- CuInTe2 (space group P3m1): PBE volume of the unit cell 124.3 Å³, number of formula units Z 1
- cubic TaPt3 (space group Pm-3m): PET-OMat-S (machine-learned potential) cell volume 63.75 Å³, number of formula units Z 1